[rev-vdW-DF2] TaSeS (P63mc): volume of the conventional unit cell = 125.1 Å³, number of atoms in the cell = 6
[PET-MAD-S 1.6 (machine-learned potential)] Li2SrSnSe4 (lithium strontium tin selenide) (I-42m): volume of the conventional unit cell = 409.7 Å³, number of atoms in the cell = 16
[DFT (PBEsol)] Pb2BiTaO6 (R-3): volume of the conventional unit cell (hexagonal axes, Z = 3) = 457.8 Å³
[MACE-MPA-0 (machine-learned potential)] La2ScTiO6 (lanthanum scandium titanium oxide) (P21/c): volume of the conventional unit cell = 259.1 Å³, number of formula units Z = 2
[DFT (r2SCAN)] NpS (Fm-3m): volume of the conventional unit cell = 173.9 Å³, number of formula units Z = 4, volume per atom = 21.74 Å³
[DFT-LDA] Ca2CuAuN (calcium copper gold nitride) (P4/mmm): volume of the conventional unit cell = 86.31 Å³, number of formula units Z = 1
[r2SCAN+U] molybdenum trifluoride (R-3): volume of the conventional unit cell (hexagonal axes, 24 atoms) = 360.2 Å³
[DFT (r2SCAN)] In2AlSe4 (P-421m): volume of the conventional unit cell (Z = 2) = 405.7 Å³, volume per atom = 28.98 Å³